{"compound": "Co5Ni3", "space_group": "Cmmm", "method": "DFT (r2SCAN)", "volume of the conventional unit cell [Å³]": 170.4, "number of atoms in the cell": 16}
{"compound": "orthorhombic SrCaIrPtSn4", "space_group": "Amm2", "method": "BLYP", "volume of the conventional unit cell [Å³]": 414.6, "number of atoms in the cell": 16, "volume per atom [Å³]": 25.92}
{"compound": "Li6SiTe", "space_group": "Pmmm", "method": "PET-MAD-S 1.6 (machine-learned potential)", "volume of the conventional unit cell (Z = 1) [Å³]": 200.5}
{"compound": "half-Heusler ZrRuSb", "method": "DFT (r2SCAN)", "volume of the conventional unit cell (Z = 4) [Å³]": 251.9}
{"compound": "thortveitite-type In2Si2O7", "method": "PET-OMAD-S (machine-learned potential)", "volume of the conventional unit cell [Å³]": 265.1, "number of atoms in the cell": 22}
{"compound": "orthorhombic Ca2HfNb3Ir4", "space_group": "C222", "method": "DFT-PBEsol", "volume of the conventional unit cell (Z = 2) [Å³]": 409.9}
{"compound": "orthorhombic Pb3S2Se", "space_group": "Immm", "method": "DFT-PBEsol", "volume of the conventional unit cell [Å³]": 319.2, "number of atoms in the cell": 12, "volume per atom [Å³]": 26.60}
{"compound": "HoNiBi", "space_group": "F-43m", "method": "DFT-PBEsol", "volume of the conventional unit cell (Z = 4) [Å³]": 261.9}
{"compound": "cubic MnFe", "space_group": "Pm-3m", "method": "revTPSS", "volume of the conventional unit cell (2 atoms) [Å³]": 21.43}
{"compound": "monoclinic CaGe2Br6", "space_group": "C2/m", "method": "r2SCAN+rVV10", "volume of the conventional unit cell (18 atoms) [Å³]": 542.0}
{"compound": "tetragonal RbCd4As3", "space_group": "P4/mmm", "method": "MACE-MPA-0 (machine-learned potential)", "volume of the conventional unit cell [Å³]": 224.6, "number of atoms in the cell": 8}
{"compound": "rock-salt SrSe", "method": "LAK", "volume of the conventional unit cell [Å³]": 252.8, "number of formula units Z": 4}